Calculated properties

With r²SCAN, we obtain for ordered Ba₀.₅Sr₀.₂₅Ca₀.₂₅ [F4̄3m, cubic] a unit cell volume (16 atoms) of 898.8 Å³.
Calculations on Au2PtIn [I-4m2] with r²SCAN yield a unit cell volume of 140.0 Å³ and a number of atoms in the cell of 8.
Calculations on CSi₉ [R3m, rhombohedral] with PET-MAD-S 1.6 (machine-learned potential) yield a unit-cell volume (hexagonal axes, Z = 3) of 543.8 Å³.
With rev-vdW-DF2, we obtain for BiTe₂Cl₄ [P1̄, triclinic] a conventional cell volume of 449.1 Å³, a number of formula units Z of 2 and a volume per atom of 32.08 Å³.
With r2SCAN+U, we obtain for NaMnF3 [I4/mcm] a unit cell volume of 265.6 Å³ and a number of formula units Z of 4.
With GGA-PBE, we obtain for SnPb₃C₂Ge₂ [P3m1, trigonal] a cell volume V of 202.0 Å³ and a number of atoms in the cell of 8.
With PET-MAD-S 1.6 (machine-learned potential), we obtain for W₄GaSe₈ [F4̄3m, cubic] a unit cell volume of 1071 Å³, a number of formula units Z of 4 and a volume per atom of 20.59 Å³.
With GGA-PBEsol, we obtain for In₂GeTe [P4̄m2, tetragonal] a cell volume V (4 atoms) of 128.9 Å³.
Calculations on Ti3Ni [I4/mmm] with GGA-PBEsol yield a volume of the conventional unit cell of 233.8 Å³, a number of formula units Z of 4 and a volume per atom of 14.61 Å³.
With HSE06, we obtain for indium sesquioxide [Pnma, orthorhombic] a unit cell volume of 241.9 Å³ and a number of formula units Z of 4.
Calculations on reidite (ZrSiO4) [I41/a] with GGA-PBEsol yield a conventional cell volume (24 atoms) of 235.0 Å³ and a volume per atom of 9.791 Å³.
With GGA-PBE, we obtain for sodium zinc orthosilicate [Pc, monoclinic] a cell volume (Z = 2) of 208.6 Å³ and a volume per atom of 13.04 Å³.